Task: estimate the r2SCAN result for YbAuCd [Pnma, orthorhombic].
Answer: average volume of ytterbium atoms by Bader partitioning 17.3 Å3, average volume of gold atoms by Bader partitioning 29.1 Å3 and average volume of cadmium atoms by Bader partitioning 22.2 Å3

Q: What does r2SCAN+U give for Sr4Nb3MoO12 [Im-3m]?
A: The average volume of strontium atoms by Bader partitioning is 16.6 Å3, the average volume of niobium atoms by Bader partitioning is 9.4 Å3, the average volume of molybdenum atoms by Bader partitioning is 11.3 Å3 and the average volume of oxygen atoms by Bader partitioning is 13.2 Å3.